Simulation summary

We ran r²SCAN on WTaC2 (space group P-3m1) and found that its N(E) within ~0.4 eV of EF is 0.390 states/eV per atom. We ran PBEsol on V4Ru6ZnIn (space group I4/mmm) and found that its N(E) within ~0.4 eV of EF is 0.816 states/eV per atom, its Hill shear modulus is 105.1 GPa, its VRH-averaged elastic modulus E is 274.7 GPa, its formation energy referenced to the P4/mmm phases of V2Ru3Zn and V2Ru3In is 3.540 meV/atom, its νH is 0.307 and its aggregate compressional wave velocity VP is 6.140 km/s. We ran HISS on a neutral vanadium vacancy defect (site 1 of 4) in ZrTa3V8 (space group P3m1) (36-atom cell) and found that its N(E) within ~0.4 eV of EF is 0.902 states/eV per atom. We ran PBEsol on Ta4W2TiAl (space group P4/mmm) (1 + 1 superlattice) and found that its N(E) within ~0.4 eV of EF is 0.887 states/eV per atom, its Hill shear modulus is 72.06 GPa, its VRH-averaged elastic modulus E is 192.9 GPa, its elastic modulus C11 is 295.3 GPa, its elastic modulus C12 is 168.9 GPa and its elastic modulus C13 is 148.9 GPa. We ran r²SCAN on Pt7LiCu4 (space group Pmm2) and found that its N(E) within ~0.4 eV of EF is 0.661 states/eV per atom. When Au7In2Ga2 (space group C2/m) is calculated with r²SCAN (remark: doubtful: it relaxed to a cell whose proportions differ from the given one's by over 8%), the N(E) within ~0.4 eV of EF is 0.247 states/eV per atom. When Ti3Pt (space group Pm-3n) is calculated with HSE06, the N(E) within ~0.4 eV of EF is 0.860 states/eV per atom. We ran BEEF-vdW on Pt7Ni (space group Fm-3m) (spins alternating (111) planes) and found that its N(E) within ~0.4 eV of EF is 1.480 states/eV per atom and its largest local spin magnetic moment μ_spin is 0.766 Bohr magnetons. When substitutional tantalum on the hafnium site (next to 6 N) in Hf2VCN2 (space group P3m1) (1 in 8) is calculated with HSE06 (remark: doubtful: the cells may differ in a second way, such as a distortion that only some of them made, so their differences needn't come from the stated change), the N(E) within ~0.4 eV of EF is 0.267 states/eV per atom. We ran MGGAC on Ti3CS (space group Cmcm) and found that its N(E) within ~0.4 eV of EF is 0.424 states/eV per atom. When CoNiHg2 (space group P4/mmm) is calculated with PBEsol, the N(E) within ~0.4 eV of EF is 1.049 states/eV per atom, the DOS spin polarization near EF is -41.29 %, the highest zone-center phonon frequency of the computed cell is 204.5 cm^-1 and the largest local spin magnetic moment μ_spin is 1.026 Bohr magnetons. We ran PBEsol on substitutional germanium on the magnesium site in AlB2-type magnesium diboride (space group P6/mmm) (1 in 8) and found that its N(E) within ~0.4 eV of EF is 0.223 states/eV per atom.